Q: What does r2SCAN give for hexagonal Zn3ZrO5 (P63/mmc)?
A: The crystallographic density Dx is 5.87 g/cm^3, the signed distance to the hull of all other phases (positive above) is 136 meV/atom and the crystal binding energy relative to isolated atoms is 4.90 eV/atom.

Task: estimate the r2SCAN result for tetragonal MnCrTa2N2 (P4mm).
Answer: crystallographic density Dx 11.93 g/cm^3, signed distance to the hull of all other phases (positive above) 119 meV/atom, crystal binding energy relative to isolated atoms 6.15 eV/atom and total density of states (TDOS) at EF 0.42 per eV per atom

Task: estimate the r2SCAN+rVV10 result for tetragonal RuV2O7 (I-42d).
Answer: crystallographic density Dx 3.73 g/cm^3, signed distance to the hull of all other phases (positive above) 101 meV/atom and crystal binding energy relative to isolated atoms 5.67 eV/atom

Q: What does r2SCAN give for Nb2OsAl3 (P63/mmc)?
A: The crystallographic density Dx is 8.16 g/cm^3, the signed distance to the hull of all other phases (positive above) is -15 meV/atom, the crystal binding energy relative to isolated atoms is 5.80 eV/atom and the total density of states (TDOS) at EF is 0.56 per eV per atom.

Q: What does r2SCAN+rVV10 give for orthorhombic HgCdTeS (I212121)?
A: The crystallographic density Dx is 6.62 g/cm^3, the signed distance to the hull of all other phases (positive above) is 78 meV/atom and the crystal binding energy relative to isolated atoms is 2.31 eV/atom.

Task: estimate the optB86b-vdW result for Ge2As2Te5 (P-3m1).
Answer: crystallographic density Dx 6.29 g/cm^3 and signed distance to the hull of all other phases (positive above) 6 meV/atom
Measurements on it find a density of 6.3 g/cm³ (trigonal, X-ray density).

Task: estimate the r2SCAN result for rhombohedral BiSc3Te2 (R-3m).
Answer: crystallographic density Dx 6.32 g/cm^3, signed distance to the hull of all other phases (positive above) 6 meV/atom, crystal binding energy relative to isolated atoms 4.33 eV/atom and total density of states (TDOS) at EF 0.45 per eV per atom

Task: estimate the r2SCAN+rVV10 result for monoclinic CdMoTe2 (Cm).
Answer: crystallographic density Dx 6.03 g/cm^3, signed distance to the hull of all other phases (positive above) 90 meV/atom, crystal binding energy relative to isolated atoms 3.38 eV/atom and total density of states (TDOS) at EF 0.27 per eV per atom

Task: estimate the PBEsol result for tetragonal TaFe6Zn (P4/mmm).
Answer: crystallographic density Dx 10.12 g/cm^3, mean nearest-neighbor separation 2.508 Å, lattice constant a 3.546 Å, lattice constant c 7.589 Å and average of the 12 shortest interatomic distances from the Zn site 2.520 Å

Q: What does r2SCAN+rVV10 give for NaLiSn2N2 (Cm)?
A: The crystallographic density Dx is 4.99 g/cm^3, the signed distance to the hull of all other phases (positive above) is 35 meV/atom and the crystal binding energy relative to isolated atoms is 3.46 eV/atom.

Task: estimate the r2SCAN result for Co2Be (I4/mmm).
Answer: crystallographic density Dx 7.52 g/cm^3, signed distance to the hull of all other phases (positive above) 7 meV/atom, crystal binding energy relative to isolated atoms 4.53 eV/atom and total density of states (TDOS) at EF 0.62 per eV per atom

Q: What does r2SCAN give for cubic Mg16Al13 (I-43m)?
A: The crystallographic density Dx is 2.17 g/cm^3, the signed distance to the hull of all other phases (positive above) is 21 meV/atom, the crystal binding energy relative to isolated atoms is 2.56 eV/atom and the total density of states (TDOS) at EF is 0.32 per eV per atom.

Task: estimate the r2SCAN result for tetragonal Mn5Al2Si3 (P4/m).
Answer: crystallographic density Dx 5.43 g/cm^3, signed distance to the hull of all other phases (positive above) 61 meV/atom, crystal binding energy relative to isolated atoms 4.02 eV/atom and total density of states (TDOS) at EF 0.54 per eV per atom

Q: What does r2SCAN give for hexagonal RbZnP (P63/mmc)?
A: The crystallographic density Dx is 3.856 g/cm^3, the mean nearest-neighbor separation is 2.769 Å, the lattice constant a is 4.081 Å, the lattice constant c is 10.86 Å and the average of the 12 shortest interatomic distances from the Rb site is 3.594 Å.

Task: estimate the r2SCAN+rVV10 result for triclinic N2S4O2 (P-1).
Answer: crystallographic density Dx 2.16 g/cm^3, signed distance to the hull of all other phases (positive above) 298 meV/atom and crystal binding energy relative to isolated atoms 3.56 eV/atom

Task: estimate the r2SCAN+rVV10 result for Hg2Mo3I7Br (P-1).
Answer: crystallographic density Dx 6.07 g/cm^3, signed distance to the hull of all other phases (positive above) 9 meV/atom and crystal binding energy relative to isolated atoms 2.82 eV/atom